{"formula": "chalcopyrite CGSe", "sg": "I4̄2d, no. 122", "xc": "DFT-r2SCAN", "volume of the conventional unit cell (Z = 4) [Å³]": 349.0, "volume per atom [Å³]": 21.81}